Formula & Symmetry & System & Theory & Remark & Result \\
\hline
(101) CuF6MgZn surface & P42nm & outermost layer F, subsurface Zn, F and F, from the bulk band edges & HSE & - & surface ionization energy 8.7 eV \\
Amm2 barium titanate (010)/Fddd silver selenate (011) junction & - & - & r2SCAN+rVV10 & - & work per unit area to separate the interface into two free surfaces 1.26 J m-2; shortest interfacial contact distance 2.30 Å; interface dipole potential -0.04 eV \\
LaCu2Al2 & I4/mmm & - & r²SCAN & - & La 5d PDOS at E_F (states/eV/La atom) 0.97; La 4f PDOS at E_F (states/eV/La atom) 0.078; Cu 3d PDOS at E_F (states/eV/Cu atom) 0.12; Al 3p PDOS at E_F (states/eV/Al atom) 0.55 \\
Ga4O8Ti & C2/m & substitutional nickel on the gallium site, on the 4i (0.24, 0, 0.64) site & r2SCAN with HSE06 band edges & further charges may be stable & no-phonon line energy for electron trapping by the defect in charge state 0 2.23 eV; reorganisation energy λ for electron capture by a centre of charge 0 1.03 eV; mean energy of the phonons coupled to electron capture by a center of charge 0 72 meV; lower-bound estimate of the Huang–Rhys parameter S for electron trapping in charge state 0 14.3; classical energy barrier to non-radiative electron capture by the defect in charge state 0 0.35 eV; emission maximum assuming radiative electron capture by a center of charge 0 1.20 eV \\